According to DFT (PBEsol), In2Cu2NiPdZr2 (P-4m2) (remark: without LO-TO splitting) has a highest-frequency Γ mode without LO–TO splitting of 216 cm-1. At the DFT (PBEsol) level, B5Bi2As2Sb (R3m) ((0001) biaxial strain, ε = +1%) (remark: without LO-TO splitting) shows a highest-frequency Γ mode without LO–TO splitting of 659 cm-1.